{"compound": "Ta2Fe3Ga", "space_group": "P63/mmc, #194", "method": "DFT-PBE", "remark": "other calculations of this phase find no net moment", "total magnetic moment [μB per formula unit]": 4.50}
{"compound": "FeCrO3", "space_group": "C2/m, #12", "method": "hybrid DFT (HSE06)", "total magnetic moment [μB per formula unit]": 0.00}
{"compound": "TiSTe", "space_group": "P-6m2", "method": "v2-sregTM", "total magnetic moment [μB/formula unit]": 0.06}
{"compound": "La8Ir5Ag", "space_group": "I-4, #82", "method": "DFT (r2SCAN)", "total spin moment [μB per formula unit]": 0.00}